DFT results

IrGa2O6 (Pnnm), +1% uniaxial strain along [100]
functional: GGA-PBEsol
volume per atom: 10.9 Å³/atom

Br$_6$NaTlU (P$\bar{3}$1c)
functional: r2SCAN+U
mean Bader effective charge Q$_B$ of Na: 0.88 e
mean Bader effective charge Q$_B$ of Tl: 0.75 e
mean Bader effective charge Q$_B$ of U: 2.27 e
mean Bader effective charge Q$_B$ of Br: -0.65 e

Be$_{13}$Ce (Fm$\bar{3}$c)
functional: r²SCAN
E_above_hull: 0.0 meV/atom
cohesion energy: 3.97 eV/atom
mass density: 3.12 g/cc
measured: density = 3.041 g/cm³ (X-ray density)

NbSc$_4$Si$_4$V$_3$ (I$\bar{4}$2m)
functional: SevenNet-l3i5 (machine-learned potential)
remark: without LO-TO splitting
highest optical phonon frequency at Γ: 372 cm^-1

C13H10F3N3O2 (P-1)
functional: r2SCAN+rVV10 shifted to the HSE06 gap
calculated absorption onset energy minus bandgap: 0.04 eV
direct absorption edge (α = 10 μm⁻¹): 3.30 eV
direct-transition absorption coefficient α(589 nm): 0.00 per μm
maximum theoretical PV efficiency for a 0.5-micrometer-thick absorber (direct absorption only): 2.3 %

Al$_4$CdSSb$_4$ (R3m)
functional: r2SCAN+rVV10
E_above_hull: 16 meV/atom
cohesion energy: 3.42 eV/atom
mass density: 4.33 g/cc
formation energy E$_f$ calculated with spin–orbit coupling (SOC): -0.362 eV/atom

ordered CdSe$_{0.25}$S$_{0.75}$ (R3m)
functional: r2SCAN + SOC
intrinsic electron or hole concentration at 600 K: 3.6e+14 per cm³
intrinsic electron or hole concentration at 900 K: 2.6e+16 per cm³

Cu$_2$O$_6$Se$_3$ (P$\bar{1}$)
functional: HSE
calculated direct band gap: 0.71 eV

Pb4SeCl6 (Cm)
functional: r2SCAN+rVV10
Se-site V$_{zz}$: 8.04 ×10²¹ V/m²
η$_Q$(Se): 0.99

CaS2C2O6H6 (R-3)
functional: SOGGA
remark: doubtful
directionally averaged hole effective mass (harmonic mean): 6.731 mₑ

PdAg6Zn10 (P-31m)
functional: r²SCAN
formation energy: -0.03 eV/atom

Ba2BiInTe5 (Cmc21)
functional: r2SCAN+rVV10
electron density-of-states effective mass: 0.23 mₑ
electron effective density of states (Nc) at room temperature: 2.8e+18 per cm³
energy separation to the next conduction band: 0.45 eV
hole eff. mass: 0.65 mₑ
density of states effective mass of holes: 2.1 mₑ
N$_V$ (300 K): 7.7e+19 per cm³

LuRh3B (Pm-3m)
functional: r²SCAN
volume-normalized absorption cross section of a small nanosphere in water (400–700 nm): 10 μm²/μm³
volume-normalized absorption cross section of a small nanosphere in water (700–1350 nm): 3.6 μm²/μm³

Ga$_8$Y$_2$Zn (P4/mmm)
functional: r²SCAN
PDOS(E$_F$) of yttrium 4d orbitals per eV per atom of Y: 0.40
PDOS(E$_F$) of zinc 3d orbitals per eV per atom of Zn: 0.022
PDOS(E$_F$) of gallium 4s orbitals per eV per atom of Ga: 0.081
PDOS(E$_F$) of gallium 4p orbitals per eV per atom of Ga: 0.25

MgHgCd2Se4 (I-42m), Cd on Mg's site, in the growth that favours it most
functional: r2SCAN+rVV10 with HSE06 band edges
formation energy (charge +2, Fermi level at VBM): 0.25 eV
formation energy (charge +1, Fermi level at VBM): 0.30 eV
formation energy (charge 0, Fermi level at VBM): -0.02 eV

Al$_3$RuZr$_2$ (R$\bar{3}$m)
functional: r²SCAN
reflectivity at 450 nm: 49 %
reflectivity at 550 nm: 54 %
reflectivity at 633 nm: 58 %
reflectivity at 650 nm: 58 %

Co6Sn2B (Fm-3m)
functional: r²SCAN
volume per atom: 11.8 Å³/atom

N$_6$Pb$_2$Sc$_5$Zr$_2$ (I4/mmm)
functional: r2SCAN+rVV10
mass density: 6.54 g/cc
E$_{hull}$ (compound itself excluded from the hull): 161 meV/atom
cohesion energy: 6.23 eV/atom
electronic DOS g(E$_F$): 0.22 per eV per atom

Bi$_2$FeMgO$_6$ (R3), point defect As$_\text{Bi}$ (site 2 of 2), 1/8 substitution
functional: HSE
mean density of states in a window of roughly ±0.4 eV centred on E$_F$: 0.075 states/eV per atom
spin polarization near the Fermi level: 99.80 %
total magnetization of the cell: 18 μ_B
maximum site-projected spin moment: 4.101 μ_B

AsCa (P6$_3$/mmc)
functional: r2SCAN+rVV10
imaginary part of the interband dielectric function at 3 eV: 3.0
imaginary part of the interband dielectric function at 5 eV: 7.4

B$_2$NiSc (Pnma)
functional: r²SCAN
unscreened plasma energy of the conduction electrons: 3.43 eV
minimum unscreened plasma energy over polarizations: 3.12 eV
lowest bulk plasmon energy: 19.34 eV
plasmonic quality factor −ε$_1$/ε$_2$ at 633 nm: 0.42
total solar absorptance of an opaque surface: 41 %
VLT (10 nm film): 30 %

marcasite-type NiSb$_2$(010)/trigonal Sb$_2$Te(0001), coincidence cell 2
functional: r2SCAN+rVV10
work of separation per unit area: 0.539 J/m2
shortest nearest-neighbor distance across the interface: 2.83 angstrom
contact potential difference (CPD): 0.324 eV

INbO$_2$ (Pnma)
functional: r2SCAN+rVV10
Pugh's ductility index (B/G): 1.57
longitudinal wave velocity: 3.95 km s⁻¹
transverse acoustic velocity: 2.32 km s⁻¹
average elastic wave velocity v$_m$: 2.57 km s⁻¹
Debye temperature T$_D$: 286 K
minimum phonon thermal conductivity: 0.66 W/m·K

Fe2P2O7 (C2/m), Ag substituting for Fe, 1 in 6
functional: r²SCAN
calculated largest spacing between adjacent energy levels near the Fermi level: 0.903 eV
calculated HOMO-LUMO gap: 0.000 eV

O$_6$PbV$_2$ (C2/m)
functional: HSE
softest optical mode frequency at q = 0 (negative if unstable): 58.67 cm^-1

ordered Ba$_{0.75}$Sr$_{0.25}$In (P4/mmm)
functional: r²SCAN
plasma frequency: 0.87 eV
Fermi-surface rms average of v$_F$: 3.15 ×10⁵ m/s
figure of merit ρ$_{0λ}$: 232 ×10⁻¹⁶ Ω m²
smallest intraband plasma frequency: 0.80 eV
maximum plasma energy ħω_p: 0.91 eV
product of bulk resistivity and mean free path (ρ$_{0λ}$) along the optimal axis: 212 ×10⁻¹⁶ Ω m²

GeTe$_4$Zr$_4$ (C2/m)
functional: r2SCAN+rVV10
elastic tensor component C$_{44}$: 34.3 GPa
elastic tensor component C$_{55}$: 42.0 GPa
elastic tensor component C$_{66}$: 52.8 GPa
elastic tensor component C$_{15}$: -2.1 GPa
elastic tensor component C$_{25}$: -14.0 GPa
elastic tensor component C$_{35}$: 21.6 GPa

NaScTe2 (P63/mmc)
functional: LDA
formation energy: -1.19 eV/atom

V2MoAl (P4/mmm)
functional: r²SCAN
magnetic moment per atom: 0.00 μB per atom

MgNi$_{10}$P$_3$ (Fm$\bar{3}$m)
functional: r²SCAN
imaginary part of the interband dielectric function at 3 eV: 12
imaginary part of the interband dielectric function at 5 eV: 6.0

PdCoO2 on AlSb(001)
functional: r²SCAN
areal energy density of the interface: -3.37 J/m2

N$_2$SiTi$_4$Zn (P$\bar{6}$m2)
functional: r²SCAN
formation energy: -1.22 eV/atom